Formula	Space group	Theory	Remark	Result
CuGa3As2Te2	P-4m2	PET-MAD-S 1.6+D3(BJ) (machine-learned potential)	-	volume of the unit cell (8 atoms) 197.1 Å³
Sr4Sb2O	I4mm	TM	doubtful	conventional cell volume (14 atoms) 423.4 Å³
monoclinic TaNbAs₂P₂	Cm	r2SCAN meta-GGA	-	unit cell volume 204.7 Å³; number of atoms in the cell 12; volume per atom 17.06 Å³
monoclinic Al₂HfN₂	C2/m	rVV10	-	conventional cell volume 117.5 Å³; number of atoms in the cell 10
tetragonal Y₅LiIn₄	P4/mmm	r2SCAN meta-GGA	-	cell volume V (Z = 1) 262.3 Å³
trigonal PbGe₁₃Si₂	P3m1	PET-OMAD-S (machine-learned potential)	-	conventional cell volume 373.5 Å³; number of formula units Z 1; volume per atom 23.34 Å³
VNb2CN2	P-3m1	r2SCAN meta-GGA	doubtful: a missing or small moment may come from starting with too little spin, or none	unit cell volume (6 atoms) 61.47 Å³
cubic ZrNiRhAl	F-43m	r2SCAN meta-GGA	-	unit-cell volume (Z = 4) 239.5 Å³
cubic Pd₃In	Pm-3m	PET-OMAD-S (machine-learned potential)	-	cell volume (Z = 1) 62.55 Å³; volume per atom 15.64 Å³
TaV3Co4Ge4	Pm	r2SCAN meta-GGA	-	volume of the unit cell 154.7 Å³; number of formula units Z 1; volume per atom 12.89 Å³
cubic Cr₄Fe₈AlGa₃	P-43m	MACE-MPA-0 (machine-learned potential)	-	cell volume V 200.2 Å³; number of formula units Z 1; volume per atom 12.51 Å³
triclinic Ga₂TeSe₂	P1	GGA-PBEsol	-	volume of the unit cell 266.3 Å³; number of formula units Z 2
monoclinic ZnHgSSe	Cc	HSE12s	-	unit cell volume (16 atoms) 388.7 Å³; volume per atom 24.30 Å³
rhombohedral GdYP₂	R-3m	PET-OMat-S (machine-learned potential)	-	volume of the conventional unit cell (hexagonal axes, Z = 3) 278.7 Å³
cubic Ca₃MgF₈	Pm-3m	AM05	-	conventional cell volume (Z = 1) 151.3 Å³
NiFe	Pm-3m	EAM (force field)	-	volume of the conventional unit cell 21.66 Å³; number of atoms in the cell 2